compound & symmetry & case & theory & result & measured \\
\hline
RbPdTlP2 & Cmcm & element: Rb & r²SCAN, harmonic & edge wavenumber ratio ν_high/ν_low for the first gap in the r2SCAN lattice vibration spectrum (1 in the absence of a gap) 1.72; zero-point energy (ZPE) calculated with r2SCAN 25.4 meV per atom; lattice vibrational entropy (r2SCAN, T = 298 K) 227.5 J/(mol K); centroid of the Rb-projected phonon DOS calculated with r2SCAN 63 cm^-1; mean force constant of Rb (r2SCAN) 23 N/m & - \\
K2Zn2AlAs3 & P3m1 & - & r²SCAN, harmonic & edge wavenumber ratio ν_high/ν_low for the first gap in the r2SCAN lattice vibration spectrum (1 in the absence of a gap) 1; zero-point energy (ZPE) calculated with r2SCAN 28.9 meV per atom; lattice vibrational entropy (r2SCAN, T = 298 K) 289.6 J/(mol K) & - \\
TiBe2C2 & P-3m1 & element: Be & r²SCAN+rVV10, harmonic & edge wavenumber ratio ν_high/ν_low for the first gap in the r2SCAN lattice vibration spectrum (1 in the absence of a gap) 1; zero-point energy (ZPE) calculated with r2SCAN 101.8 meV per atom; lattice vibrational entropy (r2SCAN, T = 298 K) 44.5 J/(mol K); r²SCAN-calculated harmonic lattice heat capacity C_v at 298 K 72.0 J/(mol K); centroid of the Be-projected phonon DOS calculated with r2SCAN 598 cm^-1; single-axis r.m.s. atomic displacement √⟨u²⟩ of Be at T = 298 K (r2SCAN meta-GGA) 0.065 Å & - \\
BaB2O4 & P212121 & - & r²SCAN, harmonic & edge wavenumber ratio ν_high/ν_low for the first gap in the r2SCAN lattice vibration spectrum (1 in the absence of a gap) 1.05; zero-point energy (ZPE) calculated with r2SCAN 103.7 meV per atom; lattice vibrational entropy (r2SCAN, T = 298 K) 128.1 J/(mol K) & - \\
K6HgTeSe3 & P6_3mc & element: K & r²SCAN+rVV10, harmonic & edge wavenumber ratio ν_high/ν_low for the first gap in the r2SCAN lattice vibration spectrum (1 in the absence of a gap) 1; zero-point energy (ZPE) calculated with r2SCAN 18.7 meV per atom; lattice vibrational entropy (r2SCAN, T = 298 K) 503 J/(mol K); centroid of the K-projected phonon DOS calculated with r2SCAN 109 cm^-1; average spring constant of potassium atoms at the r2SCAN level with a dispersion correction 30 N/m; single-axis r.m.s. atomic displacement √⟨u²⟩ of K at T = 0 K (r2SCAN meta-GGA) 0.068 Å & - \\
double perovskite Ba2ScSbO6 & - & element: Sb & r²SCAN, harmonic & edge wavenumber ratio ν_high/ν_low for the first gap in the r2SCAN lattice vibration spectrum (1 in the absence of a gap) 1.07; zero-point energy (ZPE) calculated with r2SCAN 58.0 meV per atom; lattice vibrational entropy (r2SCAN, T = 298 K) 221 J/(mol K); centroid of the Sb-projected phonon DOS calculated with r2SCAN 247 cm^-1; mean force constant of Sb (r2SCAN) 565 N/m; single-axis r.m.s. atomic displacement √⟨u²⟩ of Sb at T = 0 K (r2SCAN meta-GGA) 0.027 Å & - \\
WTeO6 & R-3 & element: Te & r²SCAN, harmonic & edge wavenumber ratio ν_high/ν_low for the first gap in the r2SCAN lattice vibration spectrum (1 in the absence of a gap) 1.2; zero-point energy (ZPE) calculated with r2SCAN 76.1 meV per atom; lattice vibrational entropy (r2SCAN, T = 298 K) 135.2 J/(mol K); centroid of the Te-projected phonon DOS calculated with r2SCAN 263 cm^-1; mean force constant of Te (r2SCAN) 696 N/m; single-axis r.m.s. atomic displacement √⟨u²⟩ of Te at T = 0 K (r2SCAN meta-GGA) 0.0267 Å & - \\
Bi2O2S & Pnnm & element: O & r²SCAN, harmonic & edge wavenumber ratio ν_high/ν_low for the first gap in the r2SCAN lattice vibration spectrum (1 in the absence of a gap) 1; zero-point energy (ZPE) calculated with r2SCAN 39.8 meV per atom; lattice vibrational entropy (r2SCAN, T = 298 K) 166.0 J/(mol K); r²SCAN-calculated harmonic lattice heat capacity C_v at 298 K 111.0 J/(mol K); centroid of the O-projected phonon DOS calculated with r2SCAN 368 cm^-1; single-axis r.m.s. atomic displacement √⟨u²⟩ of O at T = 298 K (r2SCAN meta-GGA) 0.098 Å & - \\
LiB & P6_3/mmc & - & r²SCAN, harmonic & edge wavenumber ratio ν_high/ν_low for the first gap in the r2SCAN lattice vibration spectrum (1 in the absence of a gap) 1; zero-point energy (ZPE) calculated with r2SCAN 85.5 meV per atom; lattice vibrational entropy (r2SCAN, T = 298 K) 29.0 J/(mol K) & - \\
Li2BeCl4 & I-42m & - & r²SCAN, harmonic & edge wavenumber ratio ν_high/ν_low for the first gap in the r2SCAN lattice vibration spectrum (1 in the absence of a gap) 1.19; zero-point energy (ZPE) calculated with r2SCAN 47.2 meV per atom; lattice vibrational entropy (r2SCAN, T = 298 K) 196.7 J/(mol K) & - \\
chalcopyrite AgGaSe2 & - & element: Ag & r²SCAN, harmonic & edge wavenumber ratio ν_high/ν_low for the first gap in the r2SCAN lattice vibration spectrum (1 in the absence of a gap) 1.06; zero-point energy (ZPE) calculated with r2SCAN 25.6 meV per atom; lattice vibrational entropy (r2SCAN, T = 298 K) 164.0 J/(mol K); centroid of the Ag-projected phonon DOS calculated with r2SCAN 72 cm^-1; mean force constant of Ag (r2SCAN) 47 N/m; single-axis r.m.s. atomic displacement √⟨u²⟩ of Ag at T = 0 K (r2SCAN meta-GGA) 0.0555 Å & standard entropy 159.6 J/(mol K) (298 K, EMF) \\
Sr2HgS3 & C2/m & element: Sr & r²SCAN, harmonic & edge wavenumber ratio ν_high/ν_low for the first gap in the r2SCAN lattice vibration spectrum (1 in the absence of a gap) 1.32; zero-point energy (ZPE) calculated with r2SCAN 28.8 meV per atom; lattice vibrational entropy (r2SCAN, T = 298 K) 228.6 J/(mol K); r²SCAN-calculated harmonic lattice heat capacity C_v at 298 K 141.0 J/(mol K); centroid of the Sr-projected phonon DOS calculated with r2SCAN 117 cm^-1 & - \\
Ca2AlSbO6 & P21/c & element: Sb & r²SCAN, harmonic & edge wavenumber ratio ν_high/ν_low for the first gap in the r2SCAN lattice vibration spectrum (1 in the absence of a gap) 1.07; zero-point energy (ZPE) calculated with r2SCAN 70.2 meV per atom; lattice vibrational entropy (r2SCAN, T = 298 K) 170 J/(mol K); centroid of the Sb-projected phonon DOS calculated with r2SCAN 256 cm^-1; mean force constant of Sb (r2SCAN) 641 N/m; single-axis r.m.s. atomic displacement √⟨u²⟩ of Sb at T = 0 K (r2SCAN meta-GGA) 0.0271 Å & - \\
Na3Zn2SbO6 & C2/m & - & r²SCAN, harmonic & edge wavenumber ratio ν_high/ν_low for the first gap in the r2SCAN lattice vibration spectrum (1 in the absence of a gap) 1; zero-point energy (ZPE) calculated with r2SCAN 58.5 meV per atom; lattice vibrational entropy (r2SCAN, T = 298 K) 247 J/(mol K) & - \\
BeWN2 & P6_3mc & element: Be & r²SCAN, harmonic & edge wavenumber ratio ν_high/ν_low for the first gap in the r2SCAN lattice vibration spectrum (1 in the absence of a gap) 1.05; zero-point energy (ZPE) calculated with r2SCAN 93.1 meV per atom; lattice vibrational entropy (r2SCAN, T = 298 K) 47.6 J/(mol K); centroid of the Be-projected phonon DOS calculated with r2SCAN 542 cm^-1; mean force constant of Be (r2SCAN) 178 N/m; single-axis r.m.s. atomic displacement √⟨u²⟩ of Be at T = 0 K (r2SCAN meta-GGA) 0.0627 Å & - \\
delafossite CuAlO2 & R-3m & - & r²SCAN, harmonic & edge wavenumber ratio ν_high/ν_low for the first gap in the r2SCAN lattice vibration spectrum (1 in the absence of a gap) 1; zero-point energy (ZPE) calculated with r2SCAN 78.1 meV per atom; lattice vibrational entropy (r2SCAN, T = 298 K) 64.4 J/(mol K) & standard entropy 16 cal/(mol K) (298 K) \\
willemite-II Si3N4 & - & - & r²SCAN, harmonic & edge wavenumber ratio ν_high/ν_low for the first gap in the r2SCAN lattice vibration spectrum (1 in the absence of a gap) 1.19; zero-point energy (ZPE) calculated with r2SCAN 115.6 meV per atom; lattice vibrational entropy (r2SCAN, T = 298 K) 56.7 J/(mol K) & Si3N4 (phase not stated): standard entropy 64.2 J/(mol K) (298.15 K) \\
CrCuB & Cmcm & - & r²SCAN, harmonic & edge wavenumber ratio ν_high/ν_low for the first gap in the r2SCAN lattice vibration spectrum (1 in the absence of a gap) 1.43; zero-point energy (ZPE) calculated with r2SCAN 65.9 meV per atom; lattice vibrational entropy (r2SCAN, T = 298 K) 58.2 J/(mol K) & - \\
SiH4 & I-42m & - & r²SCAN+D4, harmonic & edge wavenumber ratio ν_high/ν_low for the first gap in the r2SCAN lattice vibration spectrum (1 in the absence of a gap) 1.32; zero-point energy (ZPE) calculated with r2SCAN 178.1 meV per atom; lattice vibrational entropy (r2SCAN, T = 298 K) 85.0 J/(mol K); r²SCAN-calculated harmonic lattice heat capacity C_v at 298 K 58.0 J/(mol K) & - \\
VCoGe & F-43m & element: Ge & r²SCAN, harmonic & edge wavenumber ratio ν_high/ν_low for the first gap in the r2SCAN lattice vibration spectrum (1 in the absence of a gap) 1; zero-point energy (ZPE) calculated with r2SCAN 44.8 meV per atom; lattice vibrational entropy (r2SCAN, T = 298 K) 72.0 J/(mol K); r²SCAN-calculated harmonic lattice heat capacity C_v at 298 K 66.6 J/(mol K); centroid of the Ge-projected phonon DOS calculated with r2SCAN 209 cm^-1; single-axis r.m.s. atomic displacement √⟨u²⟩ of Ge at T = 298 K (r2SCAN meta-GGA) 0.061 Å & - \\
Ba2CuWO6 & I4/mmm & - & harmonic phonons (r²SCAN, with PBE+U's Born charges) & edge wavenumber ratio ν_high/ν_low for the first gap in the r2SCAN lattice vibration spectrum (1 in the absence of a gap) 1.09; highest phonon frequency calculated with r2SCAN 820 cm^-1; min ω_opt(Γ) (r2SCAN, < 0 if imaginary) 87 cm^-1; r²SCAN-calculated harmonic lattice heat capacity C_v at 298 K 203 J/(mol K) & - \\
Zr2Si & I4/mcm & - & r²SCAN, harmonic & edge wavenumber ratio ν_high/ν_low for the first gap in the r2SCAN lattice vibration spectrum (1 in the absence of a gap) 1.21; zero-point energy (ZPE) calculated with r2SCAN 39.4 meV per atom; lattice vibrational entropy (r2SCAN, T = 298 K) 81.9 J/(mol K) & - \\
KCdAs & P6_3/mmc & element: K & r²SCAN, harmonic & edge wavenumber ratio ν_high/ν_low for the first gap in the r2SCAN lattice vibration spectrum (1 in the absence of a gap) 1.26; zero-point energy (ZPE) calculated with r2SCAN 20.6 meV per atom; lattice vibrational entropy (r2SCAN, T = 298 K) 132.6 J/(mol K); centroid of the K-projected phonon DOS calculated with r2SCAN 103 cm^-1; mean force constant of K (r2SCAN) 26 N/m; single-axis r.m.s. atomic displacement √⟨u²⟩ of K at T = 0 K (r2SCAN meta-GGA) 0.0669 Å & - \\
NaBTeO5 & C2 & - & r²SCAN, harmonic & edge wavenumber ratio ν_high/ν_low for the first gap in the r2SCAN lattice vibration spectrum (1 in the absence of a gap) 1.1; zero-point energy (ZPE) calculated with r2SCAN 87.1 meV per atom; lattice vibrational entropy (r2SCAN, T = 298 K) 120.0 J/(mol K) & - \\
LaYO3 & R3c & - & r²SCAN, harmonic & edge wavenumber ratio ν_high/ν_low for the first gap in the r2SCAN lattice vibration spectrum (1 in the absence of a gap) 1.05; zero-point energy (ZPE) calculated with r2SCAN 52.0 meV per atom; lattice vibrational entropy (r2SCAN, T = 298 K) 118.5 J/(mol K) & - \\
MgGa2As2S4 & P-3m1 & - & r²SCAN+rVV10, harmonic & edge wavenumber ratio ν_high/ν_low for the first gap in the r2SCAN lattice vibration spectrum (1 in the absence of a gap) 1.11; zero-point energy (ZPE) calculated with r2SCAN 41.0 meV per atom; lattice vibrational entropy (r2SCAN, T = 298 K) 261.0 J/(mol K) & - \\
Pb2Sm2O7 & Fd-3m & element: Sm & r²SCAN, harmonic & edge wavenumber ratio ν_high/ν_low for the first gap in the r2SCAN lattice vibration spectrum (1 in the absence of a gap) 1.05; zero-point energy (ZPE) calculated with r2SCAN 54.7 meV per atom; lattice vibrational entropy (r2SCAN, T = 298 K) 262 J/(mol K); centroid of the Sm-projected phonon DOS calculated with r2SCAN 122 cm^-1; mean force constant of Sm (r2SCAN) 164 N/m; single-axis r.m.s. atomic displacement √⟨u²⟩ of Sm at T = 0 K (r2SCAN meta-GGA) 0.0328 Å & - \\
BaO & P6_3/mmc & - & r²SCAN, harmonic & edge wavenumber ratio ν_high/ν_low for the first gap in the r2SCAN lattice vibration spectrum (1 in the absence of a gap) 1; zero-point energy (ZPE) calculated with r2SCAN 32.6 meV per atom; lattice vibrational entropy (r2SCAN, T = 298 K) 69.6 J/(mol K) & BaO (phase not stated): standard entropy 16.8 cal/(mol K) (298 K, nonstoichiometric phase) \\
TlLaSe2 & P6_3/mmc & element: Tl & r²SCAN, harmonic & edge wavenumber ratio ν_high/ν_low for the first gap in the r2SCAN lattice vibration spectrum (1 in the absence of a gap) 1; zero-point energy (ZPE) calculated with r2SCAN 17.3 meV per atom; lattice vibrational entropy (r2SCAN, T = 298 K) 195.2 J/(mol K); centroid of the Tl-projected phonon DOS calculated with r2SCAN 39 cm^-1; mean force constant of Tl (r2SCAN) 21 N/m; single-axis r.m.s. atomic displacement √⟨u²⟩ of Tl at T = 0 K (r2SCAN meta-GGA) 0.0476 Å & - \\
CsHoF4 & C2/m & - & r²SCAN+rVV10, harmonic & edge wavenumber ratio ν_high/ν_low for the first gap in the r2SCAN lattice vibration spectrum (1 in the absence of a gap) 1.02; zero-point energy (ZPE) calculated with r2SCAN 39.2 meV per atom; lattice vibrational entropy (r2SCAN, T = 298 K) 193.8 J/(mol K) & - \\
K2TaSbO6 & Fm-3m & element: Sb & r²SCAN, harmonic & edge wavenumber ratio ν_high/ν_low for the first gap in the r2SCAN lattice vibration spectrum (1 in the absence of a gap) 1.17; zero-point energy (ZPE) calculated with r2SCAN 63.4 meV per atom; lattice vibrational entropy (r2SCAN, T = 298 K) 196 J/(mol K); centroid of the Sb-projected phonon DOS calculated with r2SCAN 251 cm^-1; mean force constant of Sb (r2SCAN) 544 N/m; single-axis r.m.s. atomic displacement √⟨u²⟩ of Sb at T = 0 K (r2SCAN meta-GGA) 0.026 Å & - \\
rock-salt TiN & Fm-3m & - & r²SCAN, harmonic & edge wavenumber ratio ν_high/ν_low for the first gap in the r2SCAN lattice vibration spectrum (1 in the absence of a gap) 1.68; zero-point energy (ZPE) calculated with r2SCAN 73.2 meV per atom; lattice vibrational entropy (r2SCAN, T = 298 K) 30.4 J/(mol K); r²SCAN-calculated harmonic lattice heat capacity C_v at 298 K 36.6 J/(mol K) & standard entropy 30 J/(mol K) (cubic, 298 K), heat capacity 37.04 J/(mol K) (298.16 K, 99.5% TiN) \\